[r2SCAN+rVV10] CaSnO3 (space group R-3): total magnetic moment = 0.00 μB/formula unit
[r²SCAN] AgAsSeS (space group Cc): total magnetic moment = 0.00 μB/formula unit
[r²SCAN] Li8NbO6 (space group P-1): total magnetic moment = 0.00 μB/formula unit
[r²SCAN] BaV4C4 (space group P-42m): total magnetic moment = 0.00 μB/formula unit
[r²SCAN] CsMgBr3 (space group Pm-3m): total magnetic moment = 0.00 μB/formula unit
[HSE06] YSbO4 (space group P2/c): total magnetic moment = 0.00 μB/formula unit
[r²SCAN] ZnAl7 (space group Fm-3m): total magnetic moment = 0.00 μB/formula unit
[PBEsol] TiTaO4 (space group I-4m2) (remark: the magnetic order is undecided): total magnetic moment = 0.74 μB/formula unit
[WC] MgV4Co5 (space group P4/mmm) (remark: another spin order may be lower): total magnetic moment = 6.64 μB/formula unit
[PBEsol] La3O4 (space group P-3m1): total magnetic moment = 0.00 μB/formula unit
[r²SCAN] Zr4CoAu (space group P4/mmm): total magnetic moment = 0.00 μB/formula unit
[HSE06] antifluorite Mg2Ge (space group Fm-3m): total magnetic moment = 0.00 μB/formula unit
[LDA] TiRuO4 (space group C2/m) (remark: another spin order may be lower): total magnetic moment = 1.75 μB/formula unit
[LDA] LiF: total magnetic moment = 0.00 μB/formula unit
[r2SCAN+rVV10] Ca2Cd2As2Se (space group R-3m): total magnetic moment = 0.00 μB/formula unit
[r2SCAN+U] A-site-ordered perovskite YCu3Fe4O12: total magnetic moment = 0.00 μB/formula unit
[r2SCANh] chalcocyanite (CuSO4): total magnetic moment = 0.00 μB/formula unit
[optB88-vdW] U3Si (space group I4/mcm): total magnetic moment = 0.00 μB/formula unit
[HSEsol] Zn3PBr2Cl (space group Pm): total magnetic moment = 0.00 μB/formula unit
[PBEsol] Ag2MnSbS4 (space group I-42m) (remark: another spin order may be lower): total magnetic moment = 4.0 μB/formula unit
[r2SCAN+rVV10] CsTaI6 (space group C2/c): total magnetic moment = 0.00 μB/formula unit
[r²SCAN] Pb6(BAs4O16)(AsO4) (space group P-4): total magnetic moment = 0.00 μB/formula unit
[r²SCAN] antifluorite K2PtCl6 (space group Fm-3m): total magnetic moment = 0.00 μB/formula unit
[r2SCAN+U] FeMoF6 (space group Pmn21): total magnetic moment = 0.00 μB/formula unit